Computed values

Crystal  Symmetry  System  Method  Remark  Result
Ba6P2N  P21/c  -  HSE06  -  computed min. direct gap 0.30 eV
MgCdTe2  R3m  -  r2SCAN+rVV10  -  pressure coefficient dω/dp of the highest optical phonon 8.8 cm-1/GPa; mode gamma of the highest-energy phonon 1.40; lowest mode Grüneisen constant from 50 cm-1 upwards 0.7; bulk modulus B 41 GPa
Mn4Co8Ge3Si  R-3m, rhombohedral  -  r2SCAN  -  plasma energy ħω_p 4.45 eV; √⟨v_F²⟩ 5.43 ×10⁵ m/s; ρ_0λ product 14.3 ×10⁻¹⁶ Ω m²; minimum plasma frequency 4.14 eV; Drude plasma energy (maximum over directions) 4.59 eV; ρλ product along the best axis 13.4 ×10⁻¹⁶ Ω m²
Y2Ni5Cu5(1 0 2)  Pmmm, orthorhombic  spin-paired calculation  RPBE  -  surface energy γ 1.46 J m⁻²
K3(CO3)F  R-3c, rhombohedral  self-trapped hole polaron  r2SCAN  -  polaron self-trapping energy 1.06 eV; level energy relative to the VBM (E − E_VBM) 2.21 eV; strain energy of the distorted lattice 1.15 eV; hopping barrier 0.31 eV
GaGeAsSe  P3m1, trigonal  -  HSE06 + SOC  -  S_undoped(600 K) -126 μV/K; S_undoped(900 K) -100 μV/K
LaMn2AmO6  Pmc21  -  r2SCAN+U  -  ΔE_f -2.86 eV per atom
BaSiO3  R-3m, rhombohedral  biaxial ε_∥ = +1.5%, (0001) plane  CHGNet 0.3.0 (machine-learned potential)  -  mean atomic volume 12.6 Å³/atom
TaNb12Al3  Pmmm  -  r2SCAN  -  5d-projected local density of states at the Fermi level per eV per tantalum atom 0.73; 4d-projected local density of states at the Fermi level per eV per niobium atom 1.16; 3p-projected local density of states at the Fermi level per eV per aluminum atom 0.31
S-phase MgCuAl2  -  -  r2SCAN  -  reflectance at 450 nm 71 %; reflectance at 550 nm 64 %; reflectance at 633 nm 65 %; reflectance at 650 nm 65 %
IrRhSi2  P21/m, monoclinic  SL with (m, n) = (1, 1)  r2SCAN  -  ΔE_f -0.80 eV per atom
BaAg2SiTe4  I222, orthorhombic  -  r2SCAN+rVV10  -  K_0 32 GPa
Au5In4Ge  P1  -  r2SCAN  -  K_0 75 GPa
Ta4MoS8  P-3m1, trigonal  -  r2SCAN+rVV10  -  mean atomic volume 18.0 Å³/atom
Rb2Ag2ZrSe3S  P1, triclinic  -  r2SCAN+rVV10  -  electron effective mass m_n* (density of states) 0.41 m_e; effective conduction band density of states (300 K) 6.5e+18 per cm³; energy separation to the next conduction band 0.56 eV; hole mass 0.98 m_e; hole density-of-states effective mass 2.3 m_e; N_v at 300 K 8.9e+19 per cm³
Cu2CdGeTeSSe2  Cm, monoclinic  -  r2SCAN  -  maximum phonon frequency at Γ (simulation cell) 331.1 cm⁻¹; enthalpy of mixing ΔH_mix from the Fmm2 end members Cu2CdGeS2Se2 and Cu2CdGeTe2Se2 2.019 meV/atom
AlSi3C3N  P3m1, trigonal  spin-paired calculation  r2SCAN  -  ΔE_f -0.61 eV per atom
Zn2PtO4  Imma, orthorhombic  -  r2SCAN  -  net magnetization 0.00 μB/atom
Pd(SO4)2  C2/m  -  HSE06  -  computed min. direct gap 3.13 eV; computed SOC-corrected band gap 2.82 eV
Sr2Cu3InGa4  P-4m2  -  r2SCAN  metallic, and in good metals electrons carry most of the heat  B/G 1.93; speed of sound (longitudinal) 4.23 km/s; shear wave velocity 2.34 km/s; average sound speed v_avg 2.60 km/s; characteristic Debye temperature Θ 286 K; κ_ph,min 0.67 W/(m·K)
Cs2NbBr6  Fm-3m, cubic  -  r2SCAN+rVV10  -  spin splitting between the valence band edges 1.68 eV; CBM offset between the two spin channels 0.47 eV
Mn4OF6  P42/nmc  -  HSE06  -  net magnetization 0.00 μB/atom
Mg2Pt9Bi  P4/mmm, tetragonal  -  r2SCAN  metallic, and in good metals electrons carry most of the heat  B/G 2.98; speed of sound (longitudinal) 4.06 km/s; shear wave velocity 1.95 km/s; average sound speed v_avg 2.20 km/s; characteristic Debye temperature Θ 260 K; κ_ph,min 0.70 W/(m·K)
Sc3Ru4Ga  P4/mmm, tetragonal  -  r2SCAN  -  Ga 4p electron count per atom (filled states) 2.1; centroid of the occupied Ga 4p PDOS (E_F = 0) -3.33 eV